Simulation summary

## CaMg9Ag2 [#141]
r²SCAN results
EFG Vzz (Ca): -0.39 ×10²¹ V/m²
ηQ(Ca): 0.00
magnitude of e²qQ/h at the Ca site: 0.382 MHz
frequency of the uppermost Ca NQR line: 0.082 MHz
EFG Vzz (Ag): 2.79 ×10²¹ V/m²
ηQ(Ag): 0.33

## Cr3Ru [#223], cell parameters taken from Cr3Co
GGA-PBEsol results
magnetic moment: 0.00 μB/atom

## Ga3NP2 [#119], uniaxial [001] strain of -2%
GGA-PBEsol results
calculated energy band gap: 0.35 eV

## ordered Mg0.875Zn0.125O [#166]
HSE results
remark: doubtful: it includes the strain energy of another functional's geometry
formation energy from the elements: -2.67 eV per atom

## TlMgGaI2Br4 [#5], cell parameters taken from TlMgInI2Br4
r²SCAN results
mean nearest-neighbor separation: 2.731 Å
mean distance between the gallium site and the 6 closest atoms: 2.660 Å

## AgPd(SO4)2 [C2/m], at 300 K
r²SCAN results
median vg of heat-carrying phonons along the κ_max direction: 1.9 km/s

## Pt2AuAl2 [#127]
r²SCAN results
L* (CIELAB colour): 80
a* value: -5
CIE 1976 b* coordinate: 1
C*: 5

## AsP3O4F4 [P1]
r²SCAN+D3(BJ) results
remark: doubtful: it relaxed to a cell whose proportions differ from the given one's by over 8%
effective mass of electrons: 1.28 m0

## Zn2Fe3CrO8 [#166]
DFT (HSE06) results
energy gap Eg of the HSE06 starting point for one-shot GW: 2.85 eV

## Sr3AlSb3 [#64]
r²SCAN+rVV10 results
stiffness coefficient c44: 20.1 GPa
stiffness coefficient c55: 17.5 GPa
stiffness coefficient c66: 19.4 GPa

## UNiSb2 [#129]
r²SCAN results
EFG Vzz (Ni): 1.30 ×10²¹ V/m²
ηQ(Ni): 0.00
magnitude of e²qQ/h at the Ni site: 5.09 MHz
frequency of the uppermost Ni NQR line: 2.54 MHz

## CaZn2TeO6 [#146], temperature: 300 K
r²SCAN results
κL along a in a single 100 nm grain: 1.9 W/m·K
lattice thermal conductivity κL of an individual 100 nm crystallite along the b axis: 1.9 W/m·K
κL ∥ c (within one 100 nm grain): 1.5 W/m·K

## Sr3Ni4Zn4 [#217]
r²SCAN results
bare plasma frequency ωpl: 3.07 eV
Fermi velocity vF (rms): 2.80 ×10⁵ m/s
product of resistivity and mean free path: 16.9 ×10⁻¹⁶ Ω m²

## copper divanadate [#12]
r²SCAN+U results
magnetic moment: 0.00 μB/atom

## Ba3Sc4O9 [#166], V(O) center, Wyckoff site 18h, x = 0.16, y = 0.84, z = 0.78
HSE results
remark: further charges may be stable
(+2/+1) double donor level above the valence band: 3.34 eV
(+2/+1) double donor level below the conduction band: 1.61 eV
(+1/0) donor level above the valence band: 3.90 eV
(+1/0) donor level below the conduction band: 1.06 eV

## Sn2TaSe4Te2 [#156]
r²SCAN+D3(BJ) results
formation energy from the elements: -0.41 eV per atom